Re(0001) on a HfSiO4(100) substrate | r²SCAN+rVV10 (remark: this method failed a lab check: a work of adhesion's change between two substrates) | work of separation: 1.12 J/m² | work of adhesion (at most twice the metal's surface energy): 1.12 J/m² | contact angle: 131 degrees
non-crystalline Ge49Sb15S36 | r²SCAN with HSE06's shift (remark: a learned potential made the glass) | refractive index at 1550 nm: 4.165
La3NiGe3 [C2/m] | r2SCAN | elastic constant (C46): 5.4 GPa
U6Co [I4/mcm] | r2SCAN | plasma frequency: 2.45 eV | rms Fermi velocity: 1.65 ×10⁵ m/s | resistivity times mean free path: 15.2 ×10⁻¹⁶ Ω m² | lowest plasma frequency: 2.14 eV | highest plasma frequency: 2.96 eV | resistivity times mean free path along best axis: 11.5 ×10⁻¹⁶ Ω m²
Ho2Pd2Pb [P4/mbm] | r2SCAN | shear modulus: 32.6 GPa | Young's modulus: 87.5 GPa | Poisson ratio: 0.34 | density: 11.4 g/cm³ | hydrostatic bulk modulus: 93.4 GPa | universal anisotropy index: 0.06
Cs2TiSb2 [Ibam] | r²SCAN+rVV10 | quadrupole coupling size (Ti): 19.3 MHz | highest NQR line (Ti): 4.11 MHz | field gradient Vzz (Sb): 14.2 ×10²¹ V/m² | field gradient's asymmetry (Sb): 0.31 | quadrupole coupling size (Sb): 187 MHz | highest NQR line (Sb): 55.0 MHz
Sr3Al2As4 [C2/c], As on the Al site | r²SCAN+rVV10 with HSE06 band edges | transition level above valence band (-1/-2): 1.30 eV | transition level below conduction band (-1/-2): 0.48 eV
c-silicon, Ti interstitial, defect formation energy minimized over growth conditions | r²SCAN with HSE06 band edges (remark: further charges may be stable) | formation energy with Fermi level at valence band top (charge +3): 2.37 eV | formation energy with Fermi level at valence band top (charge +2): 1.97 eV | formation energy with Fermi level at valence band top (charge +1): 2.18 eV
Mn5B6 [Cmmm] | r2SCAN | largest atomic moment: 2.43 μB | magnetisation: 1.46 T | size of the spin polarisation at Fermi level: 23 % | lead of parallel spins over the best other order: 8 meV per magnetic atom
ScMgAu2Al2 [P-3m1] | r2SCAN | quadrupole coupling size (Mg): 4.41 MHz | highest NQR line (Mg): 1.32 MHz | field gradient Vzz (Al): 4.68 ×10²¹ V/m² | field gradient's asymmetry (Al): 0.00 | quadrupole coupling size (Al): 16.6 MHz | highest NQR line (Al): 4.97 MHz
GaAl2P3 [Cc], Mg on Al's site, site 4a at 0.5 0.08 0.5, in the growth that favours it most | r²SCAN with HSE06 band edges | formation energy with Fermi level at valence band top (charge 0): 1.77 eV | formation energy with Fermi level at valence band top (charge -1): 1.85 eV
AuAt [C2/m] | r²SCAN+rVV10 | nearest neighbours (Au–At): 2.72 Å
calcium orthostannate (Ca2SnO4) [Pbam], (001) biaxial strain, ε = +3% | r2SCAN | lowest optical phonon at the zone centre (negative if imaginary): 101.7 cm⁻¹
KScO2 [R-3m], Sc on the K site | r²SCAN with HSE06 band edges | zero phonon line (hole capture at charge +1): 4.22 eV | relaxation energy (hole capture at charge +1): 1.52 eV | mean phonon energy (hole capture at charge +1): 47 meV | lower bound on the Huang Rhys factor (hole capture at charge +1): 32.1 | classical barrier to nonradiative capture (hole capture at charge +1): 1.20 eV | emission peak if radiative (hole capture at charge +1): 2.70 eV
Sr3CaRh [C2221] | r²SCAN+rVV10 | states at the Fermi level: 0.64 per eV per atom
HfPdSb [Pnma] | r2SCAN | elastic constant (C44): 48.6 GPa | elastic constant (C55): 11.0 GPa | elastic constant (C66): 20.2 GPa
spinel nickel germanate | PBEsol | Poisson's ratio (Hill average): 0.338 | longitudinal speed of sound in a polycrystal: 7.077 km/s | transverse speed of sound in a polycrystal: 3.501 km/s | elastic Debye temperature: 545.9 K [experiment: longitudinal speed of sound = 7.14 km/s (spinel, polycrystal), transverse speed of sound = 3.93 km/s (spinel, polycrystal)]
CaTi2S4 [C2/m] | r2SCAN | site moments (Ti): 0.74 μB
LaAuOSe [P4/nmm] | SevenNet-l3i5 (machine-learned potential) (remark: without LO-TO splitting) | highest zone-center phonon frequency: 402 cm⁻¹
Sr2PdZn3Sn4 [P-4m2] | r2SCAN | interband ε2 (3 eV): 14 | interband ε2 (5 eV): 6.3
IrZn3 [I4/mmm] | r2SCAN | mean Bader charge (Ir): -1.04 e | mean Bader charge (Zn): 0.35 e
NbFe4Au [F-43m], lattice parameters set to ZrFe4Au values | r2SCAN | computed band gap: 0.0 eV
Cu2CoO3 [Pmmn] | r²SCAN+U | net magnetic moment: 0.0 μB per atom
Pb6SiO8 [F-43m] | r2SCAN | mean electron effective mass: 0.46 electron masses
36H-SiC [P3m1], +2.25% shear strain between [0001] and [11-20] | Vashishta (force field) | energy relative to the unstrained cell: 2.043 meV/atom | shear stress: 2.757 GPa
Ni8RuS8 [Fm-3m] | r2SCAN | plasma frequency: 2.52 eV | rms Fermi velocity: 2.14 ×10⁵ m/s | resistivity times mean free path: 18.4 ×10⁻¹⁶ Ω m² | spin polarisation of current: 0.0 %
vanadium(III) phosphate (VPO4) [Pnma] | r²SCAN+U | electrons per atom (filled shells, V 3d): 3.0 | band centre from the valence band top (filled shells, V 3d): -2.14 eV | electrons per atom (filled shells, P 3p): 1.0 | band centre from the valence band top (filled shells, P 3p): -6.59 eV | electrons per atom (filled shells, O 2p): 5.0 | band centre from the valence band top (filled shells, O 2p): -4.33 eV
BaSr2Zr3O9 [P4/mmm] | mBEEF (remark: doubtful: it includes the strain energy of another functional's geometry) | formation energy: -3.6 eV per atom
ε-Cu3Sn [Pmmn], -3.6% biaxial strain parallel to (010), zero out-of-plane strain | r2SCAN | mean distance to the nearest neighbour: 2.556 Å | shortest distance from Sn to its first shell of neighbours: 2.622 Å | longest distance from Sn to its first shell of neighbours: 2.743 Å
Ba4SbO6 [R-3c] | HSE06 | formation energy: -2.2 eV per atom
6H-cadmium iodide [P-3m1] | r²SCAN+rVV10 | distance to the next valence band: 0.00 eV
film of orthorhombic YF3(101) on monoclinic LuNbO4(010) | r²SCAN+rVV10 with HSE06 band edges | valence offset (film less substrate): -2.12 eV | conduction offset (film less substrate): 2.99 eV